{"compound": "sodium iron arsenide NaFeAs", "space_group": "P4/nmm", "method": "PET-OMAD-S (machine-learned potential)", "unit-cell volume (6 atoms) [Å³]": 102.9, "volume per atom [Å³]": 17.16}
{"compound": "indium aluminum antimonide InAl₂Sb₃", "space_group": "P3m1", "method": "PET-OMat-S (machine-learned potential)", "unit-cell volume [Å³]": 193.4, "number of formula units Z": 1}